| Compound | Space group | Method | Room-temperature resistivity [uOhm cm] |
|---|---|---|---|
| La1 Sc1 Se2 | R-3m | r²SCAN | 31.6 |